DFT results

Q: What does r2SCAN+U+rVV10 give for Fe1 H4 K1 O14 P4 [P-1, No. 2]?
A: The unit cell volume is 269.0 Å³ and the number of atoms in the cell is 24.

Task: estimate the r²SCAN result for B1 NbC.
Answer: unit cell volume (8 atoms) 90.02 Å³ and volume per atom 11.25 Å³

Q: What does r²SCAN give for Co1 Ta7 [Pm-3, No. 200]?
A: The unit cell volume (Z = 1) is 138.6 Å³ and the volume per atom is 17.33 Å³.

Q: What does r2SCAN+D4 give for I2 O1 Si2 [C2/m, No. 12]?
A: The unit cell volume (10 atoms) is 298.9 Å³ and the volume per atom is 29.89 Å³.

Q: What does LDA give for In2CO [R-3m]?
A: The unit cell volume (hexagonal axes) is 347.2 Å³ and the number of formula units Z is 6.

Q: What does PBEsol give for Cl3 Cs2 Hf1 I3 [Fmm2, No. 42] (remark: doubtful: two programs disagree under PBEsol)?
A: The unit cell volume (Z = 4) is 1367 Å³.

Task: estimate the rVV10 result for Cl4 I4 Pb3 Sn1 [P1, No. 1] (remark: doubtful: it relaxed to a cell whose proportions differ from the given one's by over 8%).
Answer: unit cell volume (12 atoms) 428.9 Å³

Q: What does BEEF-vdW give for Gd2 Ge2 O7 [P4_12_12, No. 92]?
A: The unit cell volume (44 atoms) is 620.4 Å³.

Task: estimate the r²SCAN result for C1 Si9 [I-4, No. 82].
Answer: unit cell volume (20 atoms) 352.9 Å³

Q: What does PBEsol give for Al1 C2 Hf4 Te1 [P-6m2, No. 187]?
A: The unit cell volume is 133.9 Å³ and the number of atoms in the cell is 8.

Task: estimate the r²SCAN result for Al3 Mn1 Zr2 [R-3m, No. 166].
Answer: unit cell volume (hexagonal axes, 18 atoms) 315.2 Å³

Task: estimate the r2SCAN+D4 result for Cl2 Zr1 [C2/m, No. 12].
Answer: unit cell volume (Z = 10) 730.2 Å³

Q: What does r²SCAN give for F11 Y1 Zr2 [Ibam, No. 72]?
A: The unit cell volume is 814.2 Å³ and the number of formula units Z is 4.

Task: estimate the r2SCAN+rVV10 result for C1 Rh6 Sc2 [Fm-3m, No. 225].
Answer: unit cell volume (Z = 4) 495.7 Å³

Q: What does r2SCAN+rVV10 give for BaPbS2 [Pm]?
A: The unit cell volume is 120.4 Å³ and the number of atoms in the cell is 4.

Q: What does r²SCAN give for Rb2Ba22Si8O39 [P4/m]?
A: The unit cell volume (71 atoms) is 1217 Å³.

Q: What does PBEsol give for calcite-type ScBO3 [R-3c, No. 167]?
A: The unit cell volume (hexagonal axes, 30 atoms) is 298.0 Å³.

Q: What does r²SCAN give for Ca1 Fe1 H6 Sr1 [F-43m, No. 216]?
A: The unit cell volume is 375.2 Å³, the number of atoms in the cell is 36 and the volume per atom is 10.42 Å³.

Q: What does r²SCAN give for Ag2 Cd1 Mg1 [Fm-3m, No. 225]?
A: The unit cell volume is 293.1 Å³ and the number of atoms in the cell is 16.

Task: estimate the r2SCAN+U result for Fe2(NH2)F5 [C2].
Answer: unit cell volume (Z = 2) 211.8 Å³ and volume per atom 10.59 Å³

Q: What does r²SCAN give for Ir1 Nb1 Pt1 Rh1 [Pmmm, No. 47]?
A: The unit cell volume is 59.76 Å³ and the number of formula units Z is 1.

Task: estimate the r²SCAN result for Cs1 P2 S7 V1 [C2, No. 5].
Answer: unit cell volume (22 atoms) 575.1 Å³

Task: estimate the MS1 result for Br4 Na2 Sn1 [Cmmm, No. 65].
Answer: unit cell volume 446.5 Å³ and number of atoms in the cell 14

Q: What does PBEsol give for NiAs-type TiTe [P63/mmc]?
A: The unit cell volume is 81.47 Å³ and the number of atoms in the cell is 4.

Task: estimate the HSE06 result for Bi1 Li1 Rb2 [Cmcm, No. 63].
Answer: unit cell volume (Z = 4) 666.3 Å³ and volume per atom 41.64 Å³

Task: estimate the r²SCAN result for F2 Pb1 [P-62c, No. 190].
Answer: unit cell volume 287.8 Å³ and number of formula units Z 6

Q: What does r2SCAN+rVV10 give for Ag1 Al1 Mg2 Se4 [Pmn2_1, No. 31]?
A: The unit cell volume is 403.7 Å³ and the number of formula units Z is 2.

Task: estimate the LDA result for Ca4 Mg1 S5 [Immm, No. 71].
Answer: unit cell volume 420.7 Å³ and number of formula units Z 2

Task: estimate the r²SCAN result for Ba8 Hf1 O24 Zr7 [I4/mmm, No. 139].
Answer: unit cell volume 1186 Å³ and number of atoms in the cell 80

Task: estimate the r²SCAN result for Ba3 Ca1 Ge1 N4 [P-1, No. 2].
Answer: unit cell volume 372.1 Å³ and number of atoms in the cell 18

Task: estimate the SevenNet-l3i5+D3(BJ) (machine-learned potential) result for Ca1 H4 Mg1 O4 [C2/m, No. 12].
Answer: unit cell volume 186.1 Å³, number of formula units Z 2 and volume per atom 9.305 Å³

Q: What does r²SCAN give for alpha-Sr3P2O8 [R-3m]?
A: The unit cell volume (hexagonal axes) is 499.3 Å³ and the number of formula units Z is 3.